{"compound": "aluminum arsenide/AlAs0.3125P0.6875 (substrate: AlAs(110))", "method": "HSE06 with spin–orbit coupling", "band offset CBM(AlAs0.3125P0.6875) − CBM(AlAs) [eV]": -0.213, "band offset VBM(AlAs) − VBM(AlAs0.3125P0.6875) [eV]": 0.192, "calculated band gap of AlAs [eV]": 1.992, "calculated band gap of AlAs0.3125P0.6875 [eV]": 1.971}
{"compound": "BaSrS2O8", "space_group": "R-3", "method": "PBEsol0+SOC", "remark": "without LO-TO splitting", "top zone-centre optical mode [1/cm]": 1215}
{"compound": "Pb2HgUO8", "space_group": "Pmmm", "method": "r2SCAN meta-GGA", "modulus of rigidity [GPa]": 39, "Young's modulus [GPa]": 106}
{"compound": "LaPtCu", "space_group": "P6_3/mmc", "method": "r2SCAN meta-GGA", "unscreened Drude plasma energy [eV]": 4.13, "lowest unscreened intraband plasma energy over electric-field directions [eV]": 3.87, "fraction of incident sunlight absorbed by an opaque specimen [%]": 45, "luminous transmittance of a 10 nm thick film [%]": 26, "width of the hyperbolic region [eV]": 0.00}
{"compound": "zinc-blende Si0.5Ge0.5", "space_group": "F-43m", "method": "HISS", "calculated bandgap energy [eV]": 1.33, "experimental value": "Si0.5Ge0.5 (alloy, amorphous): optical gap = 1.43 eV (film, hydrogenated a-Si,Ge:H, about 50 at.% Ge, magnetron sputtered, Tauc plot)"}
{"compound": "CoGe2", "space_group": "Cmce", "system": "+0.75% (001) biaxial strain", "method": "HSE06 hybrid DFT", "density of electronic states g(E) within roughly 0.4 eV on either side of the Fermi level [states/eV per atom]": 0.266, "total energy per atom referenced to zero strain [meV per atom]": 1.407, "average in-plane stress (σ_xx + σ_yy)/2 (tensile > 0) [GPa]": 2.120}
{"compound": "Ba2HoRuO6", "space_group": "Fm-3m", "method": "r2SCAN meta-GGA", "total magnetic moment without the 4f contribution [μB per formula unit]": 0.00}
{"compound": "Mg8RuCu2", "space_group": "Immm", "method": "r2SCAN meta-GGA", "plasma energy [eV]": 4.41, "rms Fermi velocity ⟨v_F²⟩^(1/2) [×10⁵ m/s]": 6.33, "resistivity–mean free path product (ρλ) [×10⁻¹⁶ Ω m²]": 16.8, "ω_p,min [eV]": 2.98, "maximum plasma frequency [eV]": 5.26, "product of resistivity and electron mean free path along the most favourable axis [×10⁻¹⁶ Ω m²]": 11.7}
{"compound": "Ag2CuF6", "space_group": "P2_1/c", "method": "r2SCAN meta-GGA", "total magnetic moment per atom [μB/atom]": 0.00}
{"compound": "Sr2OI2", "space_group": "Ibam", "method": "r2SCAN+rVV10", "second-order elastic constant C44 [GPa]": 7.6, "second-order elastic constant C55 [GPa]": 19.4, "second-order elastic constant C66 [GPa]": 8.2}
{"compound": "BiSb7Te12", "space_group": "C2/m", "system": "Te on Bi's site", "method": "r2SCAN+rVV10 with HSE06 band edges", "remark": "further charges may be stable", "(1+/1-) CTL above the VBM [eV]": 0.28, "(1+/1-) CTL below the CBM [eV]": 0.20}
{"compound": "C7H13N3", "space_group": "P-1", "method": "r2SCAN+rVV10", "effective electron mass at 3° to the [111] direction [m0]": 1.2, "effective electron mass at 19° to the [11−1] direction [m0]": 1.5, "effective electron mass at 24° to the [1−10] direction [m0]": 2.8}